Calculated properties

Bi2Ru2O7 (Fd-3m), Ru 3d core level, reference: ruthenium, in space group 194 by r2SCAN => binding energy from the Fermi level 280.42 eV, binding energy shift 0.42 eV, initial state part of the shift 0.83 eV, screening part of the shift -0.40 eV
Y6Ru5Rh (Cmmm, no. 65), Y 3d core level, reference: yttrium, in space group 194 by r2SCAN => binding energy from the Fermi level 154.77 eV, binding energy shift -1.03 eV, initial state part of the shift -1.54 eV, screening part of the shift 0.51 eV
tantalum tetratelluride (P4/mcc, no. 124), Te 3d core level, reference: NiTe2, in space group 164 by r2SCAN => binding energy from the Fermi level 572.80 eV, binding energy shift 0.18 eV, initial state part of the shift -0.03 eV, screening part of the shift 0.21 eV
LuAgSi (P-62m), Ag 3d core level, reference: silver, in space group 225 by r2SCAN => binding energy from the Fermi level 369.06 eV, binding energy shift 0.76 eV, initial state part of the shift 0.85 eV, screening part of the shift -0.10 eV
Ni4GeSi3 (P21/m), Si 2p core level, reference: silicon, in space group 227 by r2SCAN => binding energy from the Fermi level 99.31 eV, binding energy shift 0.52 eV, initial state part of the shift 0.89 eV, screening part of the shift -0.37 eV
Ta3Sn (Pm-3n), Ta 4f core level, reference: tantalum, in space group 229 by r2SCAN => binding energy from the Fermi level 22.07 eV, binding energy shift 0.47 eV, initial state part of the shift 0.46 eV, screening part of the shift 0.00 eV
Pt3Ge (I4/mcm, no. 140), Pt 4f core level, reference: platinum, in space group 225 by r2SCAN => binding energy from the Fermi level 71.60 eV, binding energy shift 0.53 eV, initial state part of the shift 0.02 eV, screening part of the shift 0.51 eV
BaCa2Al9 (R-3m, no. 166), Ca 2p core level, reference: calcium, in space group 225 by r2SCAN => binding energy from the Fermi level 345.20 eV, binding energy shift -1.00 eV, initial state part of the shift -1.21 eV, screening part of the shift 0.21 eV